## RaPd3P2(20-1) surface in C2/m, no. 12
DFT (r2SCAN) results
E_surf: 0.76 J/m²

## Be4Si3BC3N in R3m, (0001) surface
DFT (r2SCAN) results
E_surf: 1.42 J/m²

## Li2CdSi(0001) surface in P6_3/mmc, no. 194
r2SCAN+rVV10 results
E_surf: 0.54 J/m²

## T2-MgAl2C2(10-11) surface in P-3m1, no. 164
DFT (r2SCAN) results
E_surf: 1.60 J/m²